formula  space group  system  method  result
Ca2Ni6SiP  R-3m  -  DFT (r2SCAN)  states at the Fermi level per eV per atom of its element (Ca 3d) 0.20; states at the Fermi level per eV per atom of its element (Ni 3d) 0.46; states at the Fermi level per eV per atom of its element (Si 3p) 0.37; states at the Fermi level per eV per atom of its element (P 3p) 0.15
Zr6C3O2  C2/m  -  DFT (r2SCAN)  permittivity at 633 nm (ε1) -4.2; permittivity at 633 nm (ε2) 14
ordered AgIn0.5Ga0.5O2  #164  Ag antisite on the In site  r2SCAN with HSE06 band edges  transition level above valence band (+2/+1) 0.33 eV; transition level below conduction band (+2/+1) 1.42 eV; transition level above valence band (+1/0) 0.64 eV; transition level below conduction band (+1/0) 1.11 eV; transition level above valence band (0/-1) 1.53 eV; transition level below conduction band (0/-1) 0.22 eV
C3 Hf4 N1  #166  spin-orbit: if heavy  the Boltzmann equation for a metal (r2SCAN, scaled by Ziman's formula, with PBEsol's spin-orbit correction)  phonon-limited resistivity at 77 K by Ziman's formula in r2SCAN, with any correction for spin-orbit coupling 1.20 μΩ cm
Ir1 Li3 Na2 O6  #12  -  DFT (r2SCAN)  electrons per atom (filled shells, Ir 5d) 5.9; band centre from the Fermi level (filled shells, Ir 5d) -5.70 eV; electrons per atom (filled shells, O 2p) 5.0; band centre from the Fermi level (filled shells, O 2p) -2.53 eV
CaCr2O4 (calcium chromite)  #59  -  r2SCAN+U  electrons per atom (filled shells, Cr 3d) 4.1; band centre from the valence band top (filled shells, Cr 3d) -2.31 eV; electrons per atom (filled shells, O 2p) 5.1; band centre from the valence band top (filled shells, O 2p) -3.54 eV
CaY2SnO6  R3  +1.5% biaxial strain in the (10-10) plane  DFT (PBEsol)  lowest optical phonon at the zone centre (negative if imaginary) 143.5 cm⁻¹
Ag1 Ga1 Sn1  #129  -  DFT (r2SCAN)  reflectance (450 nm) 80 %; reflectance (550 nm) 81 %; reflectance (633 nm) 80 %; reflectance (650 nm) 81 %